Task: estimate the DFT-r2SCAN result for NaCdBS3 (Cc).
Answer: density 3.23 g/cm³, energy above competing phases 35 meV/atom and cohesive energy 3.70 eV/atom

Q: What does MEAM (force field) give for cubic Cu₃Pt (Pm3̄m) ((001) plane strained biaxially by -1.2%)?
A: The lowest optical phonon at the zone centre (negative if imaginary) is 104.4 cm⁻¹.